DFT results

compound & symmetry & theory & electron effective mass [m_e] \\
\hline
monoclinic As$_{6}$Mg$_{4}$TaV & Cm & WC & 0.77 \\